According to r²SCAN, RbVWO6 (P312) has an E above hull of 100 meV atom⁻¹, a cohesive energy of 5.74 eV per atom, a volumetric mass density of 4.92 g/cm^3 and a formation energy with SOC of -2.349 eV per atom. At the r²SCAN level, Pt2AlO6 (Pnnm) shows a net spin moment μ_S from a spin-orbit calculation of 0.82 μB per formula unit. According to r²SCAN, Zn5Ga3 (I-4m2) has a real part of the relative permittivity at 633 nm of -35 and an ε″(633 nm) of 22. According to r2SCAN+rVV10, Fr2TlYBr6 (Fm-3m) has an E above hull of 27 meV atom⁻¹, a volumetric mass density of 4.95 g/cm^3 and a formation energy with SOC of -1.852 eV per atom. According to r²SCAN, Zr3ZnAl3 (C2/m) has a modulus of elasticity in shear of 62.1 GPa, a Young's modulus (Y) of 157 GPa, a Poisson ratio (ν) of 0.27, a volumetric mass density of 5.30 g/cm^3, a bulk modulus under hydrostatic loading of 112 GPa and an elastic anisotropy (universal index) of 2.3. According to r2SCAN+rVV10 with HSE06 band edges, the CaTiO3(010)/Cu2ZnSnS4(100) heterojunction has a ΔE_v (CaTiO3 relative to Cu2ZnSnS4) of -1.52 eV and a ΔE_c (CaTiO3 relative to Cu2ZnSnS4) of 1.08 eV. At the r2SCAN+rVV10 with HSE06 band edges level, interstitial lithium (Li(i)) in tetragonal SnO (in the growth environment that most promotes this defect) shows a formation energy with the Fermi level at midgap of 1.98 eV. At the rev-vdW-DF2 level, Nb2TiMo (Cmm2) shows an average DOS within approximately ±0.2 eV of the Fermi level of 1.295 states/eV per atom and an average Fermi velocity of 3.448 10⁵ m/s. At the r²SCAN level, Ru2ZnSn (Fm-3m) shows a bulk modulus of 203 GPa. According to r²SCAN, NbV5 (P-3m1) has a net spin moment of 0.00 μB/atom. At the r²SCAN level, RuSeS (Pmn21) (remark: signs depend on the cell's orientation) shows a piezoelectric modulus e15 of 0.05 C/m2, a piezoelectric modulus e24 of 0.07 C/m2, a piezoelectric modulus e31 of -0.07 C/m2, a piezoelectric modulus e32 of 0.02 C/m2 and a piezoelectric modulus e33 of -0.20 C/m2. According to r²SCAN, half-Heusler TiIrSb (remark: signs depend on the cell's orientation) has a Pockels tensor component r41 of -0.71 pm/V.